First-principles data

## orthorhombic Cu2GeSe3 (Imm2), Ge 3d core level, reference: germanium, in space group 227
DFT (r2SCAN) results
core-level binding energy referenced to the Fermi level: 30.29 eV
XPS chemical shift: 0.93 eV
initial-state BE shift: 1.27 eV
final-state contribution to the core-level shift: -0.33 eV

## Bi2NiO6 (P42/mnm), Bi 4f core level, reference: bismuth, in space group 166
DFT (r2SCAN) results
core-level binding energy referenced to the Fermi level: 156.81 eV
XPS chemical shift: -0.19 eV
initial-state BE shift: -0.74 eV
final-state contribution to the core-level shift: 0.55 eV